At the r2SCAN meta-GGA level, IrP<sub>3</sub>O<sub>9</sub> (space group P-1) shows a ΔE<sub>f</sub> of -1.94 eV per atom. According to r2SCAN meta-GGA, NbAl<sub>12</sub> (space group Im-3) has a ΔE<sub>f</sub> of -0.06 eV per atom.